Simulation summary

We ran r2SCAN on Pt₅TlAs (No. 123) and found that its unit-cell volume (7 atoms) is 117.2 Å³.

We ran HSEsol on Sr₂MnZnO₂Se₂ (No. 8) and found that its unit-cell volume is 328.1 Å³ and its number of atoms in the cell is 16.

When CeEuTe₆ (No. 38) is calculated with r2SCAN+rVV10, the unit-cell volume (Z = 2) is 500.5 Å³.

When KSrCeNbO₆ (No. 216) is calculated with r2SCAN+rVV10, the unit-cell volume (40 atoms) is 591.2 Å³ and the volume per atom is 14.78 Å³.

When BaSn₂ (No. 227) is calculated with SevenNet-0 (machine-learned potential), the unit-cell volume is 797.8 Å³ and the number of formula units Z is 8.

When Cr₃Si (No. 223) is calculated with SCAN, the unit-cell volume is 88.59 Å³ and the number of formula units Z is 2.

When ZrTi3Si8 (Amm2) is calculated with PBEsol, the unit-cell volume (24 atoms) is 350.1 Å³.

We ran r2SCAN on LaNi₁₀Si₂ (No. 129) and found that its unit-cell volume is 315.4 Å³ and its number of atoms in the cell is 26.